Simulation summary

ScRu2In (space group P4/mmm)
functional: r2SCAN
unscreened intraband plasma energy: 5.12 eV
lowest plasmon frequency: 12.61 eV
solar absorptance at zero transmittance: 45 %
visible transmittance T_vis at a film thickness of 10 nm: 35 %
bandwidth of hyperbolic dispersion: 0.00 eV
average interband ε₂ between 800 and 2500 nm: 25

ZrPdCuAl (space group P-3m1)
functional: r2SCAN
unscreened intraband plasma energy: 3.66 eV
lowest of the three principal unscreened plasma energies: 2.15 eV
lowest plasmon frequency: 14.02 eV
solar absorptance at zero transmittance: 48 %
visible transmittance T_vis at a film thickness of 10 nm: 24 %
bandwidth of hyperbolic dispersion: 0.00 eV

monoclinic CaAu2Ga5 intermetallic (space group C2/m)
functional: r2SCAN
unscreened intraband plasma energy: 5.48 eV
lowest of the three principal unscreened plasma energies: 5.00 eV
lowest plasmon frequency: 13.43 eV
LSPR quality factor −ε′/ε″ (λ = 633 nm): 0.35
solar absorptance at zero transmittance: 31 %
visible transmittance T_vis at a film thickness of 10 nm: 14 %

hexagonal La3IrPd2Sn3 intermetallic (space group P-62m)
functional: r2SCAN
unscreened intraband plasma energy: 2.62 eV
lowest of the three principal unscreened plasma energies: 2.29 eV
lowest plasmon frequency: 13.11 eV
solar absorptance at zero transmittance: 51 %
visible transmittance T_vis at a film thickness of 10 nm: 24 %
bandwidth of hyperbolic dispersion: 0.00 eV

orthorhombic Ni2BiTe (nickel bismuth telluride) (space group Pbcm)
functional: r2SCAN
unscreened intraband plasma energy: 4.42 eV
lowest of the three principal unscreened plasma energies: 4.09 eV
lowest plasmon frequency: 17.26 eV
LSPR quality factor −ε′/ε″ (λ = 633 nm): 0.69
solar absorptance at zero transmittance: 32 %
visible transmittance T_vis at a film thickness of 10 nm: 33 %

Y4Rh3Zn (space group Pmmm)
functional: r2SCAN
unscreened intraband plasma energy: 4.48 eV
lowest of the three principal unscreened plasma energies: 4.07 eV
lowest plasmon frequency: 11.29 eV
LSPR quality factor −ε′/ε″ (λ = 633 nm): 0.60
solar absorptance at zero transmittance: 40 %
visible transmittance T_vis at a film thickness of 10 nm: 44 %

orthorhombic ZrNb2C3 (zirconium niobium carbide) (space group Immm)
functional: r2SCAN
unscreened intraband plasma energy: 6.11 eV
lowest of the three principal unscreened plasma energies: 5.52 eV
lowest plasmon frequency: 17.35 eV
solar absorptance at zero transmittance: 45 %
visible transmittance T_vis at a film thickness of 10 nm: 50 %
bandwidth of hyperbolic dispersion: 0.00 eV

rhombohedral Pd3PtIn4 intermetallic (space group R-3m)
functional: r2SCAN
unscreened intraband plasma energy: 7.48 eV
lowest of the three principal unscreened plasma energies: 7.20 eV
lowest plasmon frequency: 11.55 eV
LSPR quality factor −ε′/ε″ (λ = 633 nm): 0.47
solar absorptance at zero transmittance: 30 %
visible transmittance T_vis at a film thickness of 10 nm: 43 %

monoclinic Cu4Au5Ga2 intermetallic (space group C2/m)
functional: r2SCAN
unscreened intraband plasma energy: 6.44 eV
lowest of the three principal unscreened plasma energies: 6.19 eV
LSPR quality factor −ε′/ε″ (λ = 633 nm): 1.3
solar absorptance at zero transmittance: 24 %
visible transmittance T_vis at a film thickness of 10 nm: 32 %
bandwidth of hyperbolic dispersion: 0.00 eV

MgPd2Ga5 (space group Immm)
functional: r2SCAN
unscreened intraband plasma energy: 5.81 eV
lowest of the three principal unscreened plasma energies: 4.86 eV
lowest plasmon frequency: 14.45 eV
LSPR quality factor −ε′/ε″ (λ = 633 nm): 0.62
solar absorptance at zero transmittance: 29 %
visible transmittance T_vis at a film thickness of 10 nm: 19 %

hexagonal Zr3NiIrAuAl3 (space group P-6)
functional: r2SCAN
unscreened intraband plasma energy: 3.03 eV
lowest of the three principal unscreened plasma energies: 0.71 eV
lowest plasmon frequency: 16.24 eV
solar absorptance at zero transmittance: 43 %
visible transmittance T_vis at a film thickness of 10 nm: 19 %
bandwidth of hyperbolic dispersion: 0.25 eV

rhombohedral Ca3RhZn8 intermetallic (space group R3m)
functional: r2SCAN
unscreened intraband plasma energy: 3.40 eV
lowest plasmon frequency: 12.38 eV
LSPR quality factor −ε′/ε″ (λ = 633 nm): 0.35
solar absorptance at zero transmittance: 34 %
visible transmittance T_vis at a film thickness of 10 nm: 25 %
bandwidth of hyperbolic dispersion: 0.00 eV